Simulation summary

[hybrid DFT (HSE06)] LaPtCu4 in F-43m, cubic: unit-cell volume (24 atoms) = 376.0 Å³, volume per atom = 15.67 Å³
[rVV10] InGaSe2 in P63mc, hexagonal: cell volume V (8 atoms) = 225.8 Å³, volume per atom = 28.23 Å³
[hybrid DFT (HSE06)] Mg6TiSe8 in Fm-3m: volume of the unit cell (60 atoms) = 1281 Å³
[hybrid DFT (HSE06)] CrMoFe2As4 in Pm, monoclinic: unit cell volume = 126.2 Å³, number of formula units Z = 1
[DFT (r2SCAN)] Fe8SbAs3 in I4mm: unit cell volume (24 atoms) = 352.0 Å³
[PET-OMAD-S (machine-learned potential)] BAl4N2As3 in I-4m2: volume of the unit cell = 306.0 Å³, number of atoms in the cell = 20, volume per atom = 15.30 Å³
[DFT (r2SCAN)] Sn5TeS4 in Cmc21, orthorhombic: volume of the conventional unit cell (40 atoms) = 1110 Å³, volume per atom = 27.75 Å³
[vdW-DF-C09] ThCr2Si2-type LaCo2P2: unit cell volume (Z = 2) = 155.5 Å³, volume per atom = 15.55 Å³
[PET-OMAD-S (machine-learned potential)] rock-salt VO: unit cell volume = 70.09 Å³, number of formula units Z = 4, volume per atom = 8.761 Å³
[DFT-PBEsol] MgZn4S4Te in R3m, rhombohedral: conventional cell volume (hexagonal axes, 30 atoms) = 645.4 Å³, volume per atom = 21.51 Å³
[PBE+U] tetragonal SnTiO3 in P4mm: unit-cell volume (5 atoms) = 69.52 Å³
[DFT (r2SCAN)] Ga4Ge2SeS in I-4: cell volume = 367.9 Å³, number of formula units Z = 2
[vdW-DF-cx] As2S3 in Cc: volume of the conventional unit cell (Z = 4) = 451.2 Å³
[DFT (r2SCAN)] Rb2PdBrCl2I in Amm2: unit-cell volume = 502.1 Å³, number of atoms in the cell = 14, volume per atom = 35.86 Å³
[DFT (r2SCAN)] Ba4Mn3NiAs4N2 in P1, triclinic (remark: doubtful): unit cell volume (14 atoms) = 319.5 Å³, volume per atom = 22.82 Å³
[DFT (r2SCAN)] RbAg2SbS4 in P3221: volume of the unit cell = 645.4 Å³, number of atoms in the cell = 24
[PET-OMat-S (machine-learned potential)] MgNa2SnTe4 in I-4, tetragonal (remark: doubtful: it relaxed to a cell whose proportions differ from the given one's by over 8%): unit cell volume = 625.2 Å³, number of atoms in the cell = 16, volume per atom = 39.07 Å³
[r2SCAN+D3(BJ)] InAlP2 in P-4m2, tetragonal: unit-cell volume = 90.69 Å³, number of formula units Z = 1
[MACE-MPA-0 (machine-learned potential)] MnVN2 in R-3m, rhombohedral: volume of the conventional unit cell (hexagonal axes) = 100.4 Å³, number of atoms in the cell = 12
[SevenNet-l3i5+D3(BJ) (machine-learned potential)] ZnGeTeO6 in P312, trigonal: unit-cell volume (Z = 1) = 99.56 Å³
[DFT (r2SCAN)] RbLiSe in P4/nmm: cell volume V (Z = 2) = 159.7 Å³, volume per atom = 26.62 Å³
[hybrid DFT (HSE06)] LiPrO2 in P21/c, monoclinic: unit-cell volume = 202.2 Å³, number of atoms in the cell = 16
[vdW-DF3-opt1] La2Ir2Al3 in C2/m, monoclinic: unit cell volume (14 atoms) = 288.7 Å³
[DFT (r2SCAN)] NaCd4As3 in P-3m1, trigonal: volume of the unit cell (8 atoms) = 199.3 Å³
[optB88-vdW] NbP in I41md, tetragonal: volume of the unit cell (8 atoms) = 129.6 Å³
[DFT-PBEsol] NiCuIn4 in P4/mmm, tetragonal: unit cell volume = 118.2 Å³, number of atoms in the cell = 6
[PET-MAD-S 1.6 (machine-learned potential)] Ca3PbF8 in Pm-3m, cubic: unit cell volume = 173.6 Å³, number of atoms in the cell = 12
[r2SCAN-L] trigonal BaSi2 in P-3m1, trigonal: cell volume V = 76.14 Å³, number of formula units Z = 1
[HSEsol] In2HfS3 in P21/m: unit cell volume (Z = 2) = 289.9 Å³, volume per atom = 24.16 Å³
[DFT-PBEsol] ZrCd2 in I41/amd: volume of the unit cell = 495.0 Å³, number of formula units Z = 8
[PET-OMat-S (machine-learned potential)] CoFePt2 in P4/mmm (remark: not the ground state): cell volume (Z = 1) = 52.39 Å³
[DFT (r2SCAN)] K4Li25 in I-43m, cubic: unit-cell volume = 1602 Å³, number of atoms in the cell = 58